Calculated properties

| Formula | Symmetry | Theory | Result |
|---|---|---|---|
| PbCdSSe | R3m | r2SCAN | cell volume (hexagonal axes, 24 atoms) 758.7 Å³; volume per atom 31.61 Å³ |
| Ni₃Co₃Ru₂Ta₂Ti₂ | Cm | r2SCAN | volume of the conventional unit cell (24 atoms) 312.2 Å³ |
| calcite LuBO3 | R-3c | PBE0 | volume of the unit cell (hexagonal axes) 341.1 Å³; number of atoms in the cell 30 |
| Ge4H6Cl10Si4 | P-1 | rVV10 | cell volume 539.0 Å³; number of formula units Z 1; volume per atom 22.46 Å³ |
| palladium tin selenide Pd₃SnSe₅ | R3 | MACE-MPA-0 (machine-learned potential) | unit-cell volume (hexagonal axes) 559.5 Å³; number of atoms in the cell 27; volume per atom 20.72 Å³ |
| Ti-Pd-In compound TiPd₂In | P4/mmm | PET-OMAD-S (machine-learned potential) | conventional cell volume (Z = 1) 65.41 Å³ |
| HgZn3S4 | P-43m | HSE06 | unit-cell volume (8 atoms) 170.7 Å³ |
| TaAu₂I₂F₅ | P1̄ | r2SCAN+rVV10 | cell volume V 450.2 Å³; number of formula units Z 2 |
| Ag-Li compound Ag₉Li | P4/mmm | MACE-MPA-0 (machine-learned potential) | unit-cell volume (Z = 1) 176.6 Å³; volume per atom 17.66 Å³ |
| AgPS₃ | C2/m | PBE | conventional cell volume (Z = 4) 506.7 Å³; volume per atom 25.33 Å³ |
| Fe-Co-Sn compound Fe₂CoSn | F4̄3m | PET-OMat-S (machine-learned potential) | cell volume V 212.9 Å³; number of atoms in the cell 16; volume per atom 13.31 Å³ |
| ScSO | Cm | SevenNet-0 (machine-learned potential) | volume of the conventional unit cell 183.8 Å³; number of formula units Z 4 |
| Ba2Ca3Si2N6 | C2/m | r2SCAN | volume of the conventional unit cell 842.4 Å³; number of atoms in the cell 52 |
| cesium gold arsenide Cs₂AuAs | Cmcm | PET-OMat-S (machine-learned potential) | unit-cell volume 621.4 Å³; number of atoms in the cell 16; volume per atom 38.84 Å³ |
| vanadium iron scandium nitride VFe₂ScN | P4/mmm | PBEsol | unit cell volume 57.07 Å³; number of formula units Z 1 |
| Pb2SnSTeSe | Cm | r2SCAN | unit-cell volume 723.0 Å³; number of formula units Z 4 |
| cadmium magnesium zinc sulfide Cd₂MgZn₃S₆ | P1 | r2SCAN | unit cell volume 262.4 Å³; number of atoms in the cell 12; volume per atom 21.87 Å³ |
| SiGe3O8 | Immm | LDA | unit-cell volume 214.6 Å³; number of formula units Z 2 |
| Ca3YPt4Cd2 | C2 | PBEsol | unit cell volume 431.3 Å³; number of atoms in the cell 20 |
| Pd₁₂P₂H₅ | Pmm2 | r2SCAN | unit-cell volume 228.0 Å³; number of formula units Z 1 |
| Ge₉SnSi₂ | Cm | PET-OMat-S (machine-learned potential) | unit-cell volume (Z = 2) 579.0 Å³; volume per atom 24.13 Å³ |
| cadmium copper antimonide CdCuSb | F4̄3m | PET-OMat-S (machine-learned potential) | volume of the conventional unit cell 258.5 Å³; number of atoms in the cell 12 |
| L21 SnMnNi₂ | - | PET-OMat-S (machine-learned potential) | unit-cell volume 220.7 Å³; number of formula units Z 4; volume per atom 13.79 Å³ |
| La6AgGa | I4/mmm | r2SCAN | conventional cell volume (16 atoms) 507.8 Å³; volume per atom 31.73 Å³ |